LiIrS2 in P-3m1 by GW (G0W0 from HSE06) → calculated smallest direct gap 2.483 eV
HfSn4S8Se2 in C2/m by HSE06+D3(BJ) → calculated smallest direct gap 1.832 eV
Ca3Al3Sn2TaO14 in #150 by r²SCAN → calculated smallest direct gap 3.680 eV
Ba3RhC3N3 in #176, (0001) surface, 5.7 Å slab by HSE06 → calculated smallest direct gap 0.775 eV
CdGe2SeTe2 in #156 by r2SCAN50 (remark: doubtful: the k-mesh, or the interpolation on it, may be too coarse) → calculated smallest direct gap 2.799 eV
SrPb5Te6 in #12, under 1.5 GPa pressure by PBEsol → calculated smallest direct gap 0.947 eV
ordered PbMg2S0.5Se2.5 in #156 by r²SCAN → calculated smallest direct gap 1.614 eV
2H-BaNiO3 in P63/mmc by DD-r2SCANH → calculated smallest direct gap 3.751 eV
Rb2HgSnSe4 in I-42m, on the lattice of K2HgSnSe4 by HSE06 → calculated smallest direct gap 2.494 eV, hole mass (harmonic mean over directions) 0.713 m_e
PdS2Br6 in P-1, on the lattice of PdSe2Br6 by HSE06+D3 → calculated smallest direct gap 2.650 eV, shear modulus (Hill average) 2.33 GPa, Young's modulus (Hill average) 5.74 GPa, Poisson's ratio (Hill average) 0.233
BeZn3STe3 in #160 by HSE06 → calculated smallest direct gap 2.297 eV
CdZrN2 in #141 by DD-RSH-CAM → calculated smallest direct gap 2.514 eV
half-Heusler HfPdSn by HSE06 → calculated smallest direct gap 1.778 eV
CsAgCdSe2 in #119 by r²SCAN → calculated smallest direct gap 1.230 eV
SrZn2F6 in #12, (010) surface, 8.0 Å slab by HSE06 → calculated smallest direct gap 6.867 eV
SnSi7 in Pmm2 by evGW0@r2SCAN → calculated smallest direct gap 0.964 eV